1. tetragonal ZrTiPd14 (P4/mmm, #123): LDA electronic DOS in a window of about ±0.4 eV centered on the Fermi energy 0.987 states/eV per atom
2. monoclinic Pd3Cu2In (C2/m, #12): HSE06 electronic DOS in a window of about ±0.4 eV centered on the Fermi energy 0.225 states/eV per atom
3. VSnO4 (I41md), spins parallel: LDA (remark: doubtful: the cell isn't fully relaxed) electronic DOS in a window of about ±0.4 eV centered on the Fermi energy 0.356 states/eV per atom, spin polarization near E_F 87.44 %, largest single-site spin moment (m_max) 0.930 μB
4. rhombohedral HfTaC2 (R-3m, #166): LDA electronic DOS in a window of about ±0.4 eV centered on the Fermi energy 0.272 states/eV per atom
5. Ca7Bi3O2 (I4/mmm): AM05 electronic DOS in a window of about ±0.4 eV centered on the Fermi energy 0.422 states/eV per atom
6. cubic La2SbSe (Fd-3m, #227), +1.2% (001) biaxial strain: OFR2 (remark: doubtful: differences from other cells or methods may come from unequal k-meshes, smearings or other settings) electronic DOS in a window of about ±0.4 eV centered on the Fermi energy 0.493 states/eV per atom
7. tetragonal Mg6CoNiO8 (P4/mmm, #123): PBEsol (remark: doubtful: the moment doesn't fit the electron count, so bands are partly filled on this k-mesh) electronic DOS in a window of about ±0.4 eV centered on the Fermi energy 0.359 states/eV per atom, spin polarization near E_F -53.10 %, largest single-site spin moment (m_max) 2.376 μB
8. tetragonal La2Au4ZnGa3 (P-4m2, #115): HISS electronic DOS in a window of about ±0.4 eV centered on the Fermi energy 0.450 states/eV per atom
9. hexagonal Y2Pt3Cu (P63/mmc, #194): PBEsol electronic DOS in a window of about ±0.4 eV centered on the Fermi energy 0.427 states/eV per atom, G_VRH 68.38 GPa, Young's modulus E in the Hill approximation 179.8 GPa, elastic modulus C11 285.3 GPa, elastic modulus C12 105.5 GPa, elastic modulus C13 99.78 GPa
10. Rh5Sn3 (Cmmm), Ga substituting for Sn (8-fold site), 1 in 12: r2SCAN electronic DOS in a window of about ±0.4 eV centered on the Fermi energy 0.540 states/eV per atom
11. triclinic W2TiMoTe8 (P1, #1), Va_W^0, calculated in a cell of 24 atoms: rVV10 electronic DOS in a window of about ±0.4 eV centered on the Fermi energy 0.745 states/eV per atom
12. cubic Ta3NbFe4Co4Ga4 (P-43m, #215): PBEsol electronic DOS in a window of about ±0.4 eV centered on the Fermi energy 0.617 states/eV per atom, spin polarization near E_F 50.12 %, largest single-site spin moment (m_max) 0.572 μB
13. triclinic NbNi4Ga (P-1, #2): HSE06 (remark: doubtful: it relaxed to a cell whose proportions differ from the given one's by over 8%) electronic DOS in a window of about ±0.4 eV centered on the Fermi energy 0.445 states/eV per atom
14. monoclinic HfZrTi2C2N2 (C2/m, #12): LDA electronic DOS in a window of about ±0.4 eV centered on the Fermi energy 0.334 states/eV per atom
15. tetragonal TaMoWAl (I4/mmm, #139): PBEsol electronic DOS in a window of about ±0.4 eV centered on the Fermi energy 0.895 states/eV per atom, G_VRH 62.71 GPa, Young's modulus E in the Hill approximation 170.9 GPa, maximum phonon frequency at Γ (simulation cell) 333.0 cm^-1, excess enthalpy over a mechanical mixture of P4/mmm Ta2WAl and P4/mmm Mo2WAl 45.94 meV per atom, isotropic Poisson ratio (VRH) 0.362
16. hexagonal TiB2: TM electronic DOS in a window of about ±0.4 eV centered on the Fermi energy 0.138 states/eV per atom
17. Ta2CN (Cmc21): r2SCAN+D3(BJ)-ATM electronic DOS in a window of about ±0.4 eV centered on the Fermi energy 0.498 states/eV per atom
18. rhombohedral LaCuO3 (R-3c, #167), Ni_Cu, 1-in-8 replacement: LDA electronic DOS in a window of about ±0.4 eV centered on the Fermi energy 0.276 states/eV per atom
19. Sc4Ga3Si (Pmm2), neutral Sc vacancy (next to 3 Ga and 4 Si), 32-atom cell: r2SCAN electronic DOS in a window of about ±0.4 eV centered on the Fermi energy 0.650 states/eV per atom
20. Mo2Si (I4/mcm), Nb substituting for Mo, 1 in 16: r2SCAN electronic DOS in a window of about ±0.4 eV centered on the Fermi energy 0.690 states/eV per atom
21. monoclinic Y6Bi5Te (C2/m, #12): PBEsol electronic DOS in a window of about ±0.4 eV centered on the Fermi energy 0.234 states/eV per atom, G_VRH 35.10 GPa, Young's modulus E in the Hill approximation 88.35 GPa, isotropic Poisson ratio (VRH) 0.258, v_L (polycrystal) 3.700 km/s, isotropic aggregate V_S 2.112 km/s
22. tetragonal NaLi2CrO4 (I-42m, #121), Va_Cr^0, calculated in a cell of 32 atoms: PBEsol electronic DOS in a window of about ±0.4 eV centered on the Fermi energy 0.333 states/eV per atom, spin polarization near E_F -54.37 %, M_tot per cell 2 μB, largest single-site spin moment (m_max) 0.526 μB
23. monoclinic Si5C3SnGe (Cm, #8): AM05 electronic DOS in a window of about ±0.4 eV centered on the Fermi energy 0.218 states/eV per atom
24. tetragonal HfTiPd2Ni2Al2 (P-4m2, #115), SL with (m, n) = (1, 1): r2SCAN electronic DOS in a window of about ±0.4 eV centered on the Fermi energy 0.629 states/eV per atom
25. tetragonal Cr4In (I4/m, #87): AM05 (remark: not the ground state; doubtful) electronic DOS in a window of about ±0.4 eV centered on the Fermi energy 0.852 states/eV per atom
26. orthorhombic Zr3PdPt2Zn3In3 (Imm2, #44), at 10 GPa: LDA electronic DOS in a window of about ±0.4 eV centered on the Fermi energy 0.362 states/eV per atom
27. monoclinic Mo4Ru6CoNi (Cm, #8), uniaxially strained by +0.75% along [001]: r2SCAN+rVV10 electronic DOS in a window of about ±0.4 eV centered on the Fermi energy 0.991 states/eV per atom
28. tetragonal PbSi3 (P-4m2, #115), In_Pb, 1-in-8 replacement: optB88-vdW electronic DOS in a window of about ±0.4 eV centered on the Fermi energy 0.194 states/eV per atom
29. monoclinic HfTaTeSSe2 (Pm, #6), -1.2% (001) biaxial strain: rVV10 electronic DOS in a window of about ±0.4 eV centered on the Fermi energy 0.457 states/eV per atom, energy relative to the unstrained structure 2.942 meV per atom, average in-plane stress (tensile positive) -1.650 GPa
30. tetragonal SrPd2InSi (P4/nmm, #129), Pd_In^0, calculated in a cell of 30 atoms: HSE06 electronic DOS in a window of about ±0.4 eV centered on the Fermi energy 0.420 states/eV per atom
31. trigonal Ge4Si5C3 (P3m1, #156): r2SCAN+SOC electronic DOS in a window of about ±0.4 eV centered on the Fermi energy 0.147 states/eV per atom
32. hexagonal Y2PtSi3 (P6/mmm, #191): SOGGA electronic DOS in a window of about ±0.4 eV centered on the Fermi energy 0.340 states/eV per atom